First-principles data

[r²SCAN+rVV10] Ca₂AuSi (space group R3m): layer thickness between outermost nuclei = 3.59 Å, layer strain when freed = 1.6 %, layer spacing in the crystal = 7.41 Å, shortest contact between layers = 4.32 Å
[r²SCAN+rVV10] scandium(II) iodide (space group P6₃mc): layer thickness between outermost nuclei = 3.62 Å, layer strain when freed = 0.0 %, layer spacing in the crystal = 7.09 Å, shortest contact between layers = 4.19 Å
[r²SCAN+rVV10] SrSbS₂F (space group P-1): layer thickness between outermost nuclei = 10.10 Å, layer spacing in the crystal = 13.27 Å, shortest contact between layers = 3.61 Å
[r²SCAN+rVV10] Ba₂Sc₂Si₂O (space group I4/mmm): layer thickness between outermost nuclei = 5.94 Å, layer strain when freed = -0.8 %, layer spacing in the crystal = 8.66 Å, shortest contact between layers = 3.86 Å